With r²SCAN+U, we obtain for FeTi<sub>3</sub>(PO<sub>4</sub>)<sub>6</sub> (R3) a B/G of 1.13, a longitudinal speed of sound of 6.07 km s⁻¹, a transverse sound velocity of 3.87 km s⁻¹, an average sound velocity of 4.25 km s⁻¹, a T<sub>D</sub> of 530 K and a minimum lattice thermal conductivity κ<sub>min</sub> of 1.3 W/(m·K).
With r²SCAN, we obtain for La<sub>3</sub>Ag<sub>2</sub>Ga<sub>4</sub> (C2/m) (remark: metallic, and in good metals electrons carry most of the heat) a B/G of 1.80, a longitudinal speed of sound of 4.01 km s⁻¹, a transverse sound velocity of 2.27 km s⁻¹, an average sound velocity of 2.52 km s⁻¹, a T<sub>D</sub> of 261 K and a minimum lattice thermal conductivity κ<sub>min</sub> of 0.57 W/(m·K).
With r²SCAN+U, we obtain for HgV<sub>4</sub>O<sub>10</sub> (C2/m) (remark: metallic, and in good metals electrons carry most of the heat) a B/G of 2.04, a longitudinal speed of sound of 4.85 km s⁻¹, a transverse sound velocity of 2.64 km s⁻¹, an average sound velocity of 2.95 km s⁻¹, a T<sub>D</sub> of 373 K and a minimum lattice thermal conductivity κ<sub>min</sub> of 1.0 W/(m·K).
With r²SCAN, we obtain for La<sub>2</sub>MnZnAs<sub>2</sub>O<sub>2</sub> (P-4m2) a B/G of 1.73, a longitudinal speed of sound of 4.60 km s⁻¹, a transverse sound velocity of 2.63 km s⁻¹, an average sound velocity of 2.92 km s⁻¹, a T<sub>D</sub> of 325 K and a minimum lattice thermal conductivity κ<sub>min</sub> of 0.77 W/(m·K).
With r²SCAN, we obtain for Ca<sub>3</sub>Zn<sub>7</sub>Ga<sub>4</sub> (C2/m) (remark: metallic, and in good metals electrons carry most of the heat) a B/G of 1.42, a longitudinal speed of sound of 4.74 km s⁻¹, a transverse sound velocity of 2.86 km s⁻¹, an average sound velocity of 3.16 km s⁻¹, a T<sub>D</sub> of 357 K and a minimum lattice thermal conductivity κ<sub>min</sub> of 0.84 W/(m·K).
Calculations on Eu3Rh (Pnma) with r²SCAN (remark: metallic, and in good metals electrons carry most of the heat) yield a B/G of 2.19, a longitudinal speed of sound of 2.56 km s⁻¹, a transverse sound velocity of 1.36 km s⁻¹, an average sound velocity of 1.52 km s⁻¹, a T<sub>D</sub> of 145 K and a minimum lattice thermal conductivity κ<sub>min</sub> of 0.30 W/(m·K).
With r²SCAN, we obtain for Sc<sub>2</sub>MgZn<sub>5</sub> (Amm2) (remark: metallic, and in good metals electrons carry most of the heat) a B/G of 1.95, a longitudinal speed of sound of 4.94 km s⁻¹, a transverse sound velocity of 2.73 km s⁻¹, an average sound velocity of 3.04 km s⁻¹, a T<sub>D</sub> of 352 K and a minimum lattice thermal conductivity κ<sub>min</sub> of 0.88 W/(m·K).
Calculations on CaZr<sub>2</sub>N<sub>3</sub> (Immm) with r²SCAN (remark: metallic, and in good metals electrons carry most of the heat) yield a B/G of 2.87, a longitudinal speed of sound of 6.55 km s⁻¹, a transverse sound velocity of 3.19 km s⁻¹, an average sound velocity of 3.59 km s⁻¹, a T<sub>D</sub> of 439 K and a minimum lattice thermal conductivity κ<sub>min</sub> of 1.2 W/(m·K).
Calculations on Sc3RhGaAl2Si2 (Amm2) with r²SCAN (remark: metallic, and in good metals electrons carry most of the heat) yield a B/G of 1.40, a longitudinal speed of sound of 7.10 km s⁻¹, a transverse sound velocity of 4.29 km s⁻¹, an average sound velocity of 4.75 km s⁻¹, a T<sub>D</sub> of 551 K and a minimum lattice thermal conductivity κ<sub>min</sub> of 1.3 W/(m·K).
Calculations on Nb<sub>5</sub>Ge<sub>2</sub>Sb (I4/mcm) with r²SCAN (remark: metallic, and in good metals electrons carry most of the heat) yield a B/G of 1.91, a longitudinal speed of sound of 6.01 km s⁻¹, a transverse sound velocity of 3.34 km s⁻¹, an average sound velocity of 3.71 km s⁻¹, a T<sub>D</sub> of 425 K and a minimum lattice thermal conductivity κ<sub>min</sub> of 1.0 W/(m·K).
Calculations on La<sub>2</sub>YP<sub>3</sub> (I4/mmm) with r²SCAN+rVV10 (remark: metallic, and in good metals electrons carry most of the heat) yield a B/G of 1.55, a longitudinal speed of sound of 5.56 km s⁻¹, a transverse sound velocity of 3.27 km s⁻¹, an average sound velocity of 3.63 km s⁻¹, a T<sub>D</sub> of 364 K and a minimum lattice thermal conductivity κ<sub>min</sub> of 0.77 W/(m·K).
With r²SCAN, we obtain for TiW (Pmmn) (remark: metallic, and in good metals electrons carry most of the heat) a B/G of 2.52, a longitudinal speed of sound of 4.93 km s⁻¹, a transverse sound velocity of 2.51 km s⁻¹, an average sound velocity of 2.81 km s⁻¹, a T<sub>D</sub> of 331 K and a minimum lattice thermal conductivity κ<sub>min</sub> of 0.86 W/(m·K).
Calculations on Nd<sub>3</sub>Zn<sub>11</sub> (Immm) with r²SCAN (remark: metallic, and in good metals electrons carry most of the heat) yield a B/G of 2.02, a longitudinal speed of sound of 4.18 km s⁻¹, a transverse sound velocity of 2.28 km s⁻¹, an average sound velocity of 2.54 km s⁻¹, a T<sub>D</sub> of 287 K and a minimum lattice thermal conductivity κ<sub>min</sub> of 0.70 W/(m·K).
With r²SCAN+U, we obtain for SrNi<sub>2</sub>Sn<sub>2</sub>O<sub>7</sub> (I4/mmm) a B/G of 1.92, a longitudinal speed of sound of 6.64 km s⁻¹, a transverse sound velocity of 3.68 km s⁻¹, an average sound velocity of 4.10 km s⁻¹, a T<sub>D</sub> of 535 K and a minimum lattice thermal conductivity κ<sub>min</sub> of 1.5 W/(m·K).
Calculations on MoNi<sub>2</sub>Zn (P4/mmm) with r²SCAN (remark: metallic, and in good metals electrons carry most of the heat) yield a B/G of 2.11, a longitudinal speed of sound of 6.00 km s⁻¹, a transverse sound velocity of 3.23 km s⁻¹, an average sound velocity of 3.61 km s⁻¹, a T<sub>D</sub> of 466 K and a minimum lattice thermal conductivity κ<sub>min</sub> of 1.3 W/(m·K).
With r²SCAN, we obtain for TaRu<sub>2</sub>P (Pnma) (remark: metallic, and in good metals electrons carry most of the heat) a B/G of 1.88, a longitudinal speed of sound of 6.21 km s⁻¹, a transverse sound velocity of 3.47 km s⁻¹, an average sound velocity of 3.86 km s⁻¹, a T<sub>D</sub> of 476 K and a minimum lattice thermal conductivity κ<sub>min</sub> of 1.3 W/(m·K).